Simulation summary

Ba3P6O6N8 (P-3), C_N, 2d position, fractional coordinates 1/3, 2/3, 0.57 by HSE06 (remark: further charges may be stable) => (0/−1) acceptor level above the valence band 1.26 eV, (0/−1) acceptor level below the conduction band 4.77 eV
lanthanum magnesium antimonide (La2MgSb4) (P-4m2) by r2SCAN+rVV10 => Drude plasma energy ħΩ_p 3.47 eV, rms Fermi velocity ⟨v_F²⟩^(1/2) 7.57 ×10⁵ m/s, bulk resistivity × electron mean free path 39.0 ×10⁻¹⁶ Ω m², plasma frequency along the direction where it is lowest 0.61 eV, maximum plasma frequency 4.22 eV, resistivity × MFP along the best axis 26.4 ×10⁻¹⁶ Ω m²
intermetallic LaNi2In (P63/mmc) by SevenNet-l3i5 (machine-learned potential) => E_f -0.38 eV per atom
Ta0.81Pb0.19O2.215 glass by r2SCAN with HSE06's shift (remark: a learned potential made the glass) => calculated Tauc gap 4.384 eV, refractive index (633 nm) 2.140
La2AgCuO2S2 (P-4m2) by r2SCAN => directionally averaged high-frequency permittivity 6.39
intermetallic LaMgPdZn2 (Imm2) by r2SCAN => La 5d partial density of states at the Fermi level per eV per La atom 1.14, La 4f partial density of states at the Fermi level per eV per La atom 0.13, Pd 4d partial density of states at the Fermi level per eV per Pd atom 0.15, Zn 3d partial density of states at the Fermi level per eV per Zn atom 0.008
SrB2TeO6 (R-3) by r2SCAN => E_f -2.26 eV per atom
monocalcium dialuminate (C2/c), Al 2p3/2 by HSE06 => EB referred to the valence-band maximum (VBM) 71.01 eV
HgGa4As4Se (R3m) by PET-OMAD-S+D3(BJ) (machine-learned potential) => volume 23.0 Å³ per atom
lithium scandium iridium arsenide (LiScIrAs) (F-43m) by MS2 => DOS within ~0.2 eV of EF 0.079 states/eV per atom
C8H10N4Se2 (C2/c) by r2SCAN+rVV10 shifted to the HSE06 gap => threshold energy for direct absorption of 1 per micrometer 2.97 eV, calculated absorption onset energy minus bandgap 0.00 eV, threshold energy for direct absorption of 10 per micrometer 3.28 eV, direct absorption coefficient at 589 nm 0.00 per μm, ideal solar cell efficiency for a 0.5 μm thick absorber with direct absorption only 4.8 %
calcium platinum germanide (Ca4PtGe3) (Pmm2) by r2SCAN => occupation n_5d per Pt atom 9.3, centre of gravity of the occupied Pt 5d states with respect to the Fermi energy -3.39 eV, occupation n_4s per Ge atom 1.6, centre of gravity of the occupied Ge 4s states with respect to the Fermi energy -8.58 eV, occupation n_4p per Ge atom 3.6, centre of gravity of the occupied Ge 4p states with respect to the Fermi energy -2.51 eV
InAl4Sb4As (I-4) by LDA => average electron effective mass 0.35 m_e
lanthanum aluminum silicide (LaAl4Si3) (R-3) by r2SCAN => volume 21.0 Å³ per atom
SrMg(SO4)2 (R-3), Mg and Sr on each other's sites, charge: 0 by r2SCAN => formation energy of a pair of neighbouring anti-site defects 2.17 eV
intermetallic CoRh2Ir8 (C2/m) by r2SCAN (remark: metallic, and in good metals electrons carry most of the heat) => B/G 1.66, longitudinal wave speed cL 5.59 km/s, shear-wave speed cs 3.23 km/s, vm 3.59 km/s, θD 445 K, minimal lattice thermal conductivity (k_min) 1.2 W m-1 K-1